Simulation summary

According to PBEsol+DMFT, Ga2Ti2Y(100) (I4/mmm) (film thickness 4.0 Å) has a coefficient of the T-linear term in the electronic heat capacity of 40.365 mJ/(mol K²).
According to PBEsol+DMFT, Co4Ir3Ni (C222) has a coefficient of the T-linear term in the electronic heat capacity of 63.936 mJ/(mol K²).
According to PBEsol+DMFT, Co7Ge (Pmm2) has a coefficient of the T-linear term in the electronic heat capacity of 86.96 mJ/(mol K²).
According to PBEsol+DMFT, Co3Ni2V (C2/m) has a coefficient of the T-linear term in the electronic heat capacity of 47.238 mJ/(mol K²).
According to PBEsol+DMFT, B2 HfNi has a coefficient of the T-linear term in the electronic heat capacity of 4.486 mJ/(mol K²).
According to PBEsol+DMFT, AgScTi (P4/nmm) has a coefficient of the T-linear term in the electronic heat capacity of 8.127 mJ/(mol K²).
According to PBEsol+DMFT, AlC2Ta2Ti3 (P3m1) has a coefficient of the T-linear term in the electronic heat capacity of 13.912 mJ/(mol K²).
According to PBEsol+DMFT, Co4Cr (I4/m) has a coefficient of the T-linear term in the electronic heat capacity of 57.80 mJ/(mol K²).
According to PBEsol+DMFT, C2P2TiV3 (P3m1) has a coefficient of the T-linear term in the electronic heat capacity of 8.392 mJ/(mol K²).
At the PBEsol+DMFT level, Ni8SnGe (C2/m) (on the lattice of Pd8SnGe) shows a coefficient of the T-linear term in the electronic heat capacity of 83.55 mJ/(mol K²).
According to PBEsol+DMFT, BaMoSe3 (P63/mmc) has a coefficient of the T-linear term in the electronic heat capacity of 56.70 mJ/(mol K²).
According to PBEsol+DMFT, Cr2FeAl (Pmmm) (+1.2% biaxial strain in the (001) plane) has a coefficient of the T-linear term in the electronic heat capacity of 18.812 mJ/(mol K²).